Calculated properties

[MACE-MPA-0 (machine-learned potential)] LaYNiCu in Amm2: formation energy from the elements = -0.3 eV atom⁻¹
[r2SCAN+rVV10] C4H8Cl2CoO2 in C2/c: calculated Eg (direct) = 1.68 eV
[r2SCAN+rVV10] barium hafnium selenide (BaHf4Se8) in R-3m: PDOS(EF) of barium 5d orbitals per eV per atom of Ba = 0.15, PDOS(EF) of hafnium 5d orbitals per eV per atom of Hf = 0.76, PDOS(EF) of selenium 4p orbitals per eV per atom of Se = 0.086
[r²SCAN] lithium manganese oxide (Li2Mn3O7) in P-1: calculated band gap Eg = 2.1 eV
[r²SCAN] intermetallic TaRu6Ga5 in Cmmm: CIELAB lightness = 71, redness (a*) = -4, yellowness (b*) = -4, CIE 1976 a,b chroma = 6
[r²SCAN] uranium iron phosphide (UFe4P12) in Im-3, (110) facet, terminated by half a layer of Fe2P2 over 2 P: γ_surf = 1.7 J/m2
[r²SCAN] Gd2SiB in Amm2, (001) facet: γ_surf = 0.9 J/m2
[r²SCAN] non-crystalline 54.8HfO2–26.9ZrO2–7.5Al2O3–10.8TiO2 (mol%) (remark: a learned potential made the glass): low-frequency dielectric constant = 18.874
[r²SCAN] intermetallic LaY6Sc2 in P-62m: total magnetic moment per atom = 0.5 μB/atom
[r²SCAN] half-Heusler NbRuSb in F-43m: conduction-band Fröhlich electron–phonon coupling constant = 0.227, binding energy of the electron polaron = 8.3 meV, polaron effective mass m*p (electron) = 0.32 m_e, Fröhlich electron-phonon coupling parameter for holes = 0.334, binding energy of the hole polaron = 12 meV, hole-polaron mass m_pol = 0.74 m_e
[LDA] strontium calcium arsenide (SrCa2As2) in P-3m1: cell volume per atom = 29 Å³ per atom
[r²SCAN] huntite-type YAl3(BO3)4 (remark: signs depend on the cell's orientation): piezoelectric modulus e11 = -0.97 C m⁻², piezoelectric modulus e14 = 0.33 C m⁻²